{"compound": "Ti₄AlN₂S", "space_group": "P-6m2", "method": "r2SCAN meta-GGA", "cell volume V (8 atoms) [Å³]": 101.1}
{"compound": "ZrSSe", "space_group": "P3m1", "method": "PBE+D3(BJ)", "cell volume V [Å³]": 69.24, "number of atoms in the cell": 3}
{"compound": "Mn₆Fe₁₇O₃₂", "space_group": "P2/m", "method": "r²SCAN+U", "cell volume V [Å³]": 606.6, "number of formula units Z": 1}
{"compound": "ScNiZnAl", "space_group": "Imm2", "method": "HSE06 hybrid DFT", "cell volume V [Å³]": 118.7, "number of atoms in the cell": 8, "volume per atom [Å³]": 14.84}
{"compound": "TiTcGa", "space_group": "I4mm", "method": "r2SCAN meta-GGA", "cell volume V (Z = 2) [Å³]": 88.86, "volume per atom [Å³]": 14.81}
{"compound": "AgBi₂RuO₆", "space_group": "R3", "method": "r2SCAN meta-GGA", "cell volume V (hexagonal axes, 30 atoms) [Å³]": 420.3}
{"compound": "TiNi2Al5", "space_group": "I4/mmm", "method": "BLYP", "cell volume V (Z = 2) [Å³]": 233.0}
{"compound": "ilmenite (FeTiO₃)", "method": "MS2", "cell volume V (hexagonal axes) [Å³]": 285.3, "number of atoms in the cell": 30, "volume per atom [Å³]": 9.510}
{"compound": "SrCaAu2Ga2", "space_group": "P-3m1", "method": "DFT-LDA", "cell volume V [Å³]": 130.3, "number of formula units Z": 1, "volume per atom [Å³]": 21.72}
{"compound": "Th₈UP", "space_group": "I4/mmm", "method": "r2SCAN meta-GGA", "cell volume V (Z = 2) [Å³]": 639.8}
{"compound": "CsRb2Ni2F9", "space_group": "P63/mmc", "method": "PBE+U", "cell volume V (Z = 2) [Å³]": 492.0, "volume per atom [Å³]": 17.57}
{"compound": "ZrSiO₄", "space_group": "I-4m2", "method": "SevenNet-l3i5 (machine-learned potential)", "cell volume V (Z = 2) [Å³]": 288.8}